Computed values

C49 ZrSi2 (110), 10.7 Å thick layer by DFT-PBE (remark: doubtful: it includes the strain energy of another functional's geometry) → surface energy per unit area 1.81 J/m2
TiAl4 [R-3m], (11-20) surface, 4.4 Å film by PET-OMAD-S (machine-learned potential) → surface energy per unit area 1.33 J/m2
half-Heusler NbRuSb (100) [F-43m] by r2SCAN+rVV10 → surface energy per unit area 2.47 J/m2
KZnSb (11-20) [P63/mmc] by r2SCAN+rVV10 → surface energy per unit area 0.58 J/m2
chalcopyrite CuInTe2 (111) by DFT-r2SCAN (remark: may be polar) → surface energy per unit area 0.43 J/m2
InAlAsSb [R3m], (11-20) surface, 3.9 Å film by PET-OMAD-S (machine-learned potential) → surface energy per unit area 0.34 J/m2
Ni2SbTe2 (11-20) [P63/mmc], 5.8 Å thick layer by MACE-MPA-0 (machine-learned potential) → surface energy per unit area 0.75 J/m2
ReAl (211) [Pm-3m] by DFT-r2SCAN → surface energy per unit area 1.36 J/m2
YCd3 [Fm-3m], (110) surface by DFT-r2SCAN → surface energy per unit area 0.87 J/m2
Ba3NPo [Pm-3m], (100) surface by r2SCAN+rVV10 → surface energy per unit area 0.29 J/m2
L21 ScNi2Al (111), non-spin-polarized by DFT-r2SCAN → surface energy per unit area 1.86 J/m2
TaP4 (001) [C2/c], 11.1 Å thick layer by DFT-PBEsol → surface energy per unit area 1.17 J/m2
AuAlSn2 (11-20) [P-3m1], 4.5 Å thick layer by DFT-PBE (remark: doubtful: it includes the strain energy of another functional's geometry) → surface energy per unit area 0.56 J/m2
InGa4As3Sb2 (010) [Cm], 8.4 Å thick layer by PET-OMAD-S (machine-learned potential) → surface energy per unit area 0.53 J/m2
CsReN2F2 (001) [C2/c], 12.2 Å thick layer by PET-MAD-S 1.6 (machine-learned potential) → surface energy per unit area 0.11 J/m2
Hf3Mo (311) [Fm-3m], alternative slab cut by r2SCAN+rVV10 → surface energy per unit area 2.26 J/m2
TiNiSi2 (100) [Pmn21], 7.6 Å thick layer by DFT-PBE (remark: doubtful: it includes the strain energy of another functional's geometry) → surface energy per unit area 1.33 J/m2
TaMo (100) [Cmmm], 11.2 Å thick layer by WC (remark: doubtful: it includes the strain energy of another functional's geometry) → surface energy per unit area 3.54 J/m2
Si31P (110) [I-43m] by DFT-r2SCAN → surface energy per unit area 1.52 J/m2
CaF2-type NiSi2 (111), 15.7 Å thick layer by WC (remark: doubtful: it includes the strain energy of another functional's geometry) → surface energy per unit area 1.20 J/m2
D023-ZrGa3 (114) [I4/mmm] by DFT-r2SCAN → surface energy per unit area 1.15 J/m2
CoCu2Ti (110) [P4mm], 8.6 Å thick layer by EAM (force field) → surface energy per unit area 1.62 J/m2
Ga3P2As (010) [Imm2], 17.8 Å thick layer by RPBE → surface energy per unit area 0.62 J/m2
VRh [Cmmm], (021) surface by r2SCAN+rVV10 → surface energy per unit area 2.93 J/m2
L11 NiCu (11-20), 6.2 Å thick layer by DFT-PBEsol → surface energy per unit area 2.36 J/m2
AlB2-type TiB2 (10-11) [P6/mmm] by r2SCAN+rVV10 → surface energy per unit area 3.54 J/m2
HfZrSi2 [Pmn21], (100) surface, 5.6 Å film by PET-OMAD-S (machine-learned potential) → surface energy per unit area 1.97 J/m2
Ni2Al5 (11-20) [R-3m], 5.7 Å thick layer by DFT-r2SCAN (remark: doubtful: it includes the strain energy of another functional's geometry) → surface energy per unit area 1.46 J/m2
Nb6GeSb (111) [Pm-3] by DFT-r2SCAN → surface energy per unit area 2.02 J/m2
C49-TiSi2 (001), 8.9 Å thick layer by MACE-MPA-0 (machine-learned potential) → surface energy per unit area 1.90 J/m2
CdI (10-13) [P-3m1] by r2SCAN+rVV10 (remark: perhaps lowered by a distortion) → surface energy per unit area 0.22 J/m2
Hf3Si2 [P4/mbm], (100) surface, 10.5 Å film by DFT-r2SCAN → surface energy per unit area 2.52 J/m2